Calculated properties

Calculations on holes in Mg(BF₄)₂ [No. 12] with HSE06 + SOC (remark: The holes are so heavy that they may hop rather than move in bands, which the calculation assumes) yield a Seebeck coefficient at 600 K (doping 1e+18 per cm³) of 863 μV/K, a Seebeck coefficient at 600 K (doping 1e+19 per cm³) of 665 μV/K, a Seebeck coefficient at 600 K (doping 1e+20 per cm³) of 467 μV/K and a Seebeck coefficient at 600 K (doping 1e+21 per cm³) of 270 μV/K.

With HSE06 + SOC, we obtain for holes in rock-salt CsBr [No. 225] a Seebeck coefficient at 600 K (doping 1e+18 per cm³) of 824 μV/K, a Seebeck coefficient at 600 K (doping 1e+19 per cm³) of 626 μV/K, a Seebeck coefficient at 600 K (doping 1e+20 per cm³) of 428 μV/K and a Seebeck coefficient at 600 K (doping 1e+21 per cm³) of 232 μV/K.

With r2SCAN + SOC, we obtain for holes in yavapaiite-type BaZr(PO₄)₂ a Seebeck coefficient at 600 K (doping 1e+18 per cm³) of 791 μV/K, a Seebeck coefficient at 600 K (doping 1e+19 per cm³) of 592 μV/K, a Seebeck coefficient at 600 K (doping 1e+20 per cm³) of 394 μV/K and a Seebeck coefficient at 600 K (doping 1e+21 per cm³) of 199 μV/K.

Calculations on electrons in CaAgScF6 [P42nm] with HSE06 + SOC yield a Seebeck coefficient at 600 K (doping 1e+18 per cm³) of -530 μV/K, a Seebeck coefficient at 600 K (doping 1e+19 per cm³) of -333 μV/K, a Seebeck coefficient at 600 K (doping 1e+20 per cm³) of -153 μV/K and a Seebeck coefficient at 600 K (doping 1e+21 per cm³) of -38 μV/K.